orthorhombic Au$_{2}$CaSiS$_{4}$ (Pmn2$_{1}$, No. 31)
functional: r2SCAN
unit cell volume (Z = 2): 376.4 Å³

BeZnTe2 (P3m1)
functional: MACE-MPA-0 (machine-learned potential)
cell volume: 105.3 Å³
number of atoms in the cell: 4